Calculated properties

Q: What does r2SCAN give for cubic U4Os7Be6 (space group Im-3m)?
A: The magnetization M is 0.21 μ_B/atom.

Q: What does r2SCAN give for monoclinic TaMn2Pt8 (space group C2/m)?
A: The magnetization M is 0.00 μ_B/atom.

Task: estimate the r2SCAN+U result for monoclinic Fe4Ti2O9 (space group C2/c).
Answer: magnetization M 0.00 μ_B/atom

Task: estimate the r2SCAN result for rhombohedral La4Co3 (space group R-3m).
Answer: magnetization M 0.00 μ_B/atom

Q: What does r2SCAN give for Zr2TiSi2 (space group P4/mbm)?
A: The magnetization M is 0.00 μ_B/atom.

Q: What does r2SCAN give for tetragonal RhNbO4 (space group P-42_1m)?
A: The magnetization M is 0.00 μ_B/atom.

Q: What does r2SCAN give for YV2Si2 (space group I4/mmm)?
A: The magnetization M is 0.00 μ_B/atom.

Task: estimate the r2SCAN result for tetragonal Ta9Ir8AuGa2Ge7 (space group I-4m2).
Answer: magnetization M 0.00 μ_B/atom

Q: What does r2SCAN give for tetragonal AcFeTh2N5 (space group I4/mcm)?
A: The magnetization M is 0.00 μ_B/atom.

Task: estimate the r2SCAN result for tetragonal CoPt8 (space group I4/mmm).
Answer: magnetization M 0.48 μ_B/atom

Task: estimate the r2SCAN result for cubic Fe7Co24Sb (space group Pm-3m).
Answer: magnetization M 1.93 μ_B/atom

Q: What does r2SCAN give for Sr2BeSi (space group R3m)?
A: The magnetization M is 0.02 μ_B/atom.

Task: estimate the r2SCAN result for orthorhombic ZrSi2N4 (space group Pbam).
Answer: magnetization M 0.00 μ_B/atom

Task: estimate the r2SCAN result for VCoNiGa (space group I-4m2).
Answer: magnetization M 0.74 μ_B/atom

Task: estimate the r2SCAN result for trigonal Ti4GaC5 (space group P3m1) (remark: the magnetic order is undecided).
Answer: magnetization M 0.05 μ_B/atom

Q: What does r2SCAN+U give for Ba2VO4 (space group P21/c)?
A: The magnetization M is 0.14 μ_B/atom.

Q: What does HSE06 give for LiNbO3-type ZnGeO3 (space group R3c)?
A: The magnetization M is 0.00 μ_B/atom.

Q: What does r2SCAN give for rhombohedral Mg2ScNi9 (space group R-3m) (under biaxial strain of +2% in the (0001) plane, other dimensions fixed)?
A: The magnetization M is 0.26 μ_B/atom.

Q: What does r2SCAN give for monoclinic La6CoPd2 (space group P2_1/c)?
A: The magnetization M is 0.12 μ_B/atom.

Task: estimate the OFR2 result for tetragonal Bi2FeScO6 (space group P4/mmm) (fixed Bi2FeAlO6 cell).
Answer: magnetization M 0.10 μ_B/atom

Q: What does r2SCAN+rVV10 give for tetragonal SrCdBiH (space group P4/nmm)?
A: The magnetization M is 0.00 μ_B/atom.

Q: What does r2SCAN give for tetragonal WCoPt2 (space group I4/mmm)?
A: The magnetization M is 0.00 μ_B/atom.

Task: estimate the r2SCAN result for tetragonal Ni4Pd7Zn (space group P4/mmm).
Answer: magnetization M 0.44 μ_B/atom

Task: estimate the r2SCAN+U result for KBa2V2F11 (space group C2/m).
Answer: magnetization M 0.00 μ_B/atom

Task: estimate the r2SCAN result for rhombohedral Zr2VAl3 (space group R-3m).
Answer: magnetization M 0.00 μ_B/atom

Task: estimate the r2SCAN result for Lu2CN (space group R-3m) (remark: the magnetic order is undecided).
Answer: magnetization M 0.12 μ_B/atom

Task: estimate the r2SCAN result for orthorhombic VCo6Al5 (space group Cmmm).
Answer: magnetization M 0.00 μ_B/atom

Task: estimate the r2SCAN result for TiCrC2 (space group P63/mmc).
Answer: magnetization M 0.00 μ_B/atom

Q: What does r2SCAN give for orthorhombic LaMn6GaGe5 (space group Amm2)?
A: The magnetization M is 0.00 μ_B/atom.

Q: What does r2SCAN give for NbFeGa (space group P-62m)?
A: The magnetization M is 0.00 μ_B/atom.

Q: What does r2SCAN give for orthorhombic YTcRu (space group Ima2)?
A: The magnetization M is 0.00 μ_B/atom.

Task: estimate the r2SCAN+D4 result for trigonal TiTeSe (space group P3m1).
Answer: magnetization M 0.00 μ_B/atom